Simulation summary

Crystal	Symmetry	Method	Result
Sr₃Rh₄Sb₄ (strontium rhodium antimonide)	Immm	DFT-r2SCAN	cell volume (Z = 2) 535.9 Å³
Ta₂WB₂ (tantalum tungsten boride)	P4/mbm	r2SCAN+SOC	unit cell volume (10 atoms) 121.5 Å³; volume per atom 12.15 Å³
Mg-Pt-Al compound Mg₃Pt₂Al₄	C2/m	SevenNet-0 (machine-learned potential)	unit cell volume 306.1 Å³; number of atoms in the cell 18
CoCrO₃ (cobalt chromium oxide)	R32	DFT-PBE	cell volume V (hexagonal axes, Z = 6) 276.5 Å³
SOD-zinc oxide	-	PBE+D3(BJ)	volume of the conventional unit cell (12 atoms) 179.1 Å³
CoIrAl2Cu2	C2/m	DFT-PBEsol	cell volume 149.2 Å³; number of atoms in the cell 12
CuNiO₂ (copper nickel oxide)	I4₁/amd	DFT-r2SCAN	conventional cell volume 149.0 Å³; number of atoms in the cell 16; volume per atom 9.310 Å³
CsMnAuTe₂ (cesium manganese gold telluride)	Cmme	r2SCAN+rVV10	cell volume (Z = 4) 669.2 Å³; volume per atom 33.46 Å³
CaBe₂Ge₂ (calcium beryllium germanide)	P4/nmm	DFT-PBE	unit cell volume (10 atoms) 161.2 Å³
Ca-Co compound Ca₄Co	Pm3̄m	DFT-HSE06	unit cell volume (5 atoms) 170.1 Å³
Ta-Mo compound TaMo₆	R3̄m	optB88-vdW	unit cell volume (hexagonal axes, Z = 3) 337.4 Å³
Hf₃ZrN₃ (hafnium zirconium nitride)	R3m	SevenNet-0 (machine-learned potential)	volume of the conventional unit cell (hexagonal axes) 283.3 Å³; number of formula units Z 3